compound; symmetry; system; method; result
In4Ga2P5As; P3m1, trigonal; uniaxially strained by +1.5% along [1-100]; HSE06; "calculated minimum direct band gap 0.834 eV; ΔE vs. the undeformed cell 1.753 meV atom⁻¹; uniaxial stress σ (positive in tension) 1.587 GPa"
ZrNi3Zn2; P-3m1, trigonal; -; r2SCAN; density of states at the Fermi level 0.53 per eV per atom
Zr3Fe2Cu; P4/mmm; -; r2SCAN; ρ_calc 7.38 g/cm^3
rhombohedral NaTlO2(10-14) deposited on rhombohedral BaTiO3(11-20); -; -; r2SCAN+rVV10; "interface separation energy 0.871 J/m^2; minimum distance across the interface d_min 1.77 angstrom; interface dipole barrier -1.39 eV"
Sr3Ca4Ag4; Immm, orthorhombic; -; r2SCAN; "mean net atomic charge of Sr from Bader analysis 1.25 e; mean net atomic charge of Ca from Bader analysis 1.16 e; mean net atomic charge of Ag from Bader analysis -2.10 e"
LiEuPSe4; Ama2, orthorhombic; -; revPBE; formation enthalpy -0.87 eV per atom
CuSi; Immm; -; r2SCAN; resistivity ρ at 300 K 7.4 μΩ-cm
Li6Po2Se; I4/mmm, tetragonal; -; r2SCAN; "electric field gradient (EFG) Vzz at polonium nuclei 10.3 ×10²¹ V/m²; electric field gradient asymmetry η at the polonium nucleus 0.00; electric field gradient (EFG) Vzz at selenium nuclei -4.61 ×10²¹ V/m²; electric field gradient asymmetry η at the selenium nucleus 0.00"